Crystal	Space group	Case	Functional	Remark	Result
Ag₂BiScS₄	P2/m, monoclinic	n-type conduction	r²SCAN + SOC	The undoped crystal's own electrons and holes change the coefficient by 10 μV/K or more up to 10¹⁸ per cm³ at 900 K, and the second set's often at heavier doping and lower temperature too. Those values hang on the gap, and on giving electrons and holes the same relaxation time. r2SCAN usually makes a gap too narrow. HSE06 gives these bands a gap of 1.15 eV	highest power factor normalised by the relaxation time at 300 K 20 ×10¹⁰ W/(m K² s); highest power factor normalised by the relaxation time at 600 K 49 ×10¹⁰ W/(m K² s); highest power factor normalised by the relaxation time at 900 K 65 ×10¹⁰ W/(m K² s)
Rb₄Ce₃UTe₈	R-3m, rhombohedral	-	r²SCAN+rVV10	-	cell volume per atom 39.6 Å^3/atom
Li₂TlScCl₆	R-3, rhombohedral	-	r²SCAN+rVV10	-	6s orbital population per Tl atom (occupied states) 2.0; normalized first moment of the occupied Tl 6s projected density of states about the VBM -2.71 eV; 6p orbital population per Tl atom (occupied states) 0.6; 3d orbital population per Sc atom (occupied states) 1.5; 3p orbital population per Cl atom (occupied states) 5.6; normalized first moment of the occupied Cl 3p projected density of states about the VBM -1.75 eV
TiIrAu	C2/m, monoclinic	-	r2SCAN	-	Im ε_inter at ħω = 3 eV 21; Im ε_inter at ħω = 5 eV 12